Computed values

With DFT (r2SCAN), we obtain for spinel MgV2O4 (remark: not the ground state) a total magnetic moment of 4.00 μB per formula unit.
Calculations on CuMn4FeS8 in No. 216 with DFT (LDA) (remark: another spin order may be lower) yield a total magnetic moment of 7.02 μB per formula unit.
Calculations on ZnMnF6 in No. 148 with r2SCAN+U yield a total magnetic moment of 3.00 μB per formula unit.
With r2SCAN+rVV10, we obtain for PtIn15Se16S8 in No. 8 (remark: the magnetic order is undecided) a total magnetic moment of 1.00 μB per formula unit.
With DFT (r2SCAN), we obtain for Li2Lu2FeO5 in No. 11 (remark: the magnetic order is undecided) a total magnetic moment of 0.00 μB per formula unit.
Calculations on MoI2 (molybdenum diiodide) in No. 64 with PBE+D3 yield a total magnetic moment of 0.00 μB per formula unit.
With DFT (r2SCAN), we obtain for CoGe2 in Fm-3m a total magnetic moment of 0.00 μB per formula unit.
With r2SCAN+rVV10, we obtain for LiTiCoSi in F-43m a total magnetic moment of 0.00 μB per formula unit.
With DFT (r2SCAN), we obtain for Gd3In5O12 in No. 230 a total magnetic moment of 21.0 μB per formula unit.
With DFT (r2SCAN), we obtain for Ni3As in No. 63 a total magnetic moment of 0.2 μB per formula unit.
Calculations on CuMnO2 in No. 12 with r2SCANh yield a total magnetic moment of 0.00 μB per formula unit.
Calculations on Li2IrO3 (lithium iridate) in No. 12 with vdW-DF-cx (remark: other calculations of this phase find no net moment) yield a total magnetic moment of 1.00 μB per formula unit.
Calculations on Th4C2O in No. 166 with DFT (r2SCAN) yield a total magnetic moment of 0.00 μB per formula unit.
With r2SCAN+rVV10, we obtain for CaInN in No. 129 a total magnetic moment of 0.00 μB per formula unit.
Calculations on FeRu4Os in No. 187 with DFT (r2SCAN) yield a total magnetic moment of 0.00 μB per formula unit.
Calculations on BaGaSnBi in No. 139 with DFT (r2SCAN) yield a total magnetic moment of 0.00 μB per formula unit.
Calculations on KV4O10 in No. 63 with PBE+D3 (remark: in its own antiferromagnetic order) yield a total magnetic moment of 0.00 μB per formula unit.
Calculations on 1T-platinum disulfide with r2SCANh yield a total magnetic moment of 0.00 μB per formula unit.
With DFT (r2SCAN), we obtain for SrMg6Si4 in No. 167 a total magnetic moment of 0.00 μB per formula unit.
Calculations on CoHPO3·H2O in No. 29 with r2SCAN+U+rVV10 yield a total magnetic moment of 0.00 μB per formula unit.
With DFT (r2SCAN), we obtain for BaAcAl4H in No. 156 a total magnetic moment of 0.00 μB per formula unit.
Calculations on Hg4SiO4 in No. 12 with r2SCAN+rVV10 yield a total magnetic moment of 0.00 μB per formula unit.
Calculations on EuTlSSe in No. 160 with DFT (r2SCAN) (remark: another spin order may be lower) yield a total magnetic moment of 6.13 μB per formula unit.
Calculations on MnSnO4 in No. 65 with RPBE (remark: other calculations of this phase find no net moment) yield a total magnetic moment of 3.0 μB per formula unit.
Calculations on LiNi4Zn3 in Pmmm with DFT (r2SCAN) yield a total magnetic moment of 0.00 μB per formula unit.
Calculations on Mn4Se3S in No. 25 with r2SCAN+rVV10 yield a total magnetic moment of 0.00 μB per formula unit.
Calculations on CoPt4Cu5 in No. 2 with DFT (r2SCAN) yield a total magnetic moment of 2.82 μB per formula unit.
Calculations on NaFeSnO4 in Pmc21 with r2SCAN+U yield a total magnetic moment of 0.00 μB per formula unit.
With r2SCAN+rVV10, we obtain for CsI3Br in No. 187 a total magnetic moment of 0.00 μB per formula unit.
With PBEsol+SOC, we obtain for MoPt2S6 in No. 12 (remark: another spin order may be lower) a total magnetic moment of 1.76 μB per formula unit.
Calculations on LiBa4O3 in R-3m with DFT (r2SCAN) yield a total magnetic moment of 0.00 μB per formula unit.
Calculations on Rb2SnO2 in No. 19 with DFT (r2SCAN) yield a total magnetic moment of 0.00 μB per formula unit.